DFT results

Calculations on the lithium magnesium oxide Li2MgO2 (P-3m1) with PBEsol, with HSE06's band energies yield an acoustic phonons' share of the electrons' resistance, to the nearest 5% of 5 %, a momentum relaxation time of electrons of 36 fs, an electron mobility from full matrix elements, along the best axis of 140 cm²/(V s), a size of the Seebeck coefficient with 10¹⁸ electrons per cm³, by that model of 360 μV/K, an electrons' density-of-states mass on HSE06's bands of 0.53 mₑ and an electron mobility in the basal plane, where the crystal is tetragonal, trigonal or hexagonal of 110 cm²/(V s).
Calculations on the strontium tin oxide Sr4SnO6 (R-3c) with PBEsol, with HSE06's band energies yield an acoustic phonons' share of the electrons' resistance, to the nearest 5% of 0.00 %, a momentum relaxation time of electrons of 17 fs, an electron mobility from full matrix elements, along the best axis of 91 cm²/(V s), a size of the Seebeck coefficient with 10¹⁸ electrons per cm³, by that model of 310 μV/K, an electrons' density-of-states mass on HSE06's bands of 0.36 mₑ and an electron mobility in the basal plane, where the crystal is tetragonal, trigonal or hexagonal of 79 cm²/(V s).
Calculations on BeSiP2 (I-42d) with PBEsol, with HSE06's band energies yield an acoustic phonons' share of the electrons' resistance, to the nearest 5% of 35 %, a momentum relaxation time of electrons of 110 fs, an electron mobility from full matrix elements, along the best axis of 570 cm²/(V s), a size of the Seebeck coefficient with 10¹⁸ electrons per cm³, by that model of 440 μV/K, an electrons' density-of-states mass on HSE06's bands of 0.84 mₑ and an electron mobility in the basal plane, where the crystal is tetragonal, trigonal or hexagonal of 570 cm²/(V s).
Calculations on BeAl2C2 (R3m) (carriers: electrons) with PBEsol, with HSE06's band energies yield an acoustic phonons' share of the electrons' resistance, to the nearest 5% of 15 % and an electrons' density-of-states mass on HSE06's bands of 0.64 mₑ.
With PBEsol, with HSE06's band energies, we obtain for Sm2O2S (samarium oxysulfide) (P-3m1) an acoustic phonons' share of the electrons' resistance, to the nearest 5% of 0.00 %, a momentum relaxation time of electrons of 18 fs, an electron mobility from full matrix elements, along the best axis of 52 cm²/(V s), a size of the Seebeck coefficient with 10¹⁸ electrons per cm³, by that model of 440 μV/K, an electrons' density-of-states mass on HSE06's bands of 1.00 mₑ and an acoustic phonons' share of the holes' resistance, to the nearest 5% of 20 %.
With PBEsol, with HSE06's band energies, we obtain for spinel CdSc2S4 an acoustic phonons' share of the electrons' resistance, to the nearest 5% of 0.00 %, a momentum relaxation time of electrons of 34 fs, an electron mobility from full matrix elements, along the best axis of 180 cm²/(V s), a size of the Seebeck coefficient with 10¹⁸ electrons per cm³, by that model of 290 μV/K, an electrons' density-of-states mass on HSE06's bands of 0.30 mₑ and a weighted electron mobility, the mobility times the density-of-states mass to the power 3/2 of 31 cm²/(V s).